Calculated properties

tetragonal SrRhSn intermetallic in P4/nmm by r²SCAN+rVV10 → real part of the dielectric function at 633 nm -4.8, optical dielectric constant (imaginary part, 633 nm) 17
rhombohedral KMg4As3 (potassium magnesium arsenide) in R-3m by r²SCAN+rVV10 → calculated minimum direct band gap 1.35 eV
Ag2HgO2 in P43212, (210) surface by r2SCAN meta-GGA → surface energy σ 0.5 J/m2
monoclinic MgTi4S8 (magnesium titanium sulfide) in C2/m by r2SCAN meta-GGA → plasma frequency ω_p 2.76 eV, root-mean-square Fermi velocity 3.45 ×10⁵ m/s, ρ·λ 23.2 ×10⁻¹⁶ Ω m², lowest free-carrier plasma energy 0.87 eV, maximum plasma energy ħω_p 3.40 eV, ρλ along the most favorable axis 15.3 ×10⁻¹⁶ Ω m²
monoclinic K4Bi2S (potassium bismuth sulfide) in C2/m by r²SCAN+rVV10 → ρ 4.22 g/cc, energy relative to competing phases 44 meV/atom, energy of cohesion 2.47 eV per atom, electronic density of states at the Fermi level N(E_F) 0.08 per eV per atom
tetragonal FrNaS (francium sodium sulfide) in P4/nmm by HSE06 hybrid DFT → calculated band gap E_g 3.0 eV
cubic Mg2NiRh intermetallic in Fm-3m by r2SCAN meta-GGA (remark: metallic, and in good metals electrons carry most of the heat) → Pugh ratio (K/G) 1.89, longitudinal elastic wave velocity (v_l) 5.63 km/s, transverse acoustic velocity 3.14 km/s, mean acoustic wave velocity 3.49 km/s, T_Debye 430 K, amorphous limit of the lattice thermal conductivity 1.1 W/m-K
Fe4ZnGa in C2/m, (110) surface, 14.0 Å film by HISS → work function Φ 3.8 eV